## La2GeBr2 in P-3m1
r2SCAN+D3(BJ) results
volume of the conventional unit cell: 166.4 Å³
number of atoms in the cell: 5
volume per atom: 33.27 Å³

## alpha-MoO3 in Pnma
vdW-DF-C09 results
volume of the conventional unit cell (Z = 4): 197.0 Å³